Simulation summary

[HSE06 hybrid DFT] monoclinic ZrO2 (P21/c), Nb on Zr's site next to interstitial F (remark: Nb_Zr–F_i(+2) can rearrange into a lower defect; Nb_Zr–F_i(+2) is lower with its parts further apart; Nb_Zr–F_i can rearrange into a lower defect; the host may rearrange around Nb_Zr–F_i(+2)): total magnetisation (charge state +2) = 2 Bohr magnetons
[HSE06 hybrid DFT] m-hafnium oxide, nearest-neighbor La_Hf–Y_Hf pair (remark: the host may rearrange around La_Hf–Y_Hf(0)): total magnetisation (charge state 0) = 0 Bohr magnetons
[HSE06 hybrid DFT] α-quartz silica, nearest-neighbor Ga_Si–S_O pair: total magnetisation (charge state +2) = 1 Bohr magnetons, total magnetisation (charge state +1) = 0 Bohr magnetons, total magnetisation (charge state 0) = 1 Bohr magnetons, total magnetisation (charge state -1) = 0 Bohr magnetons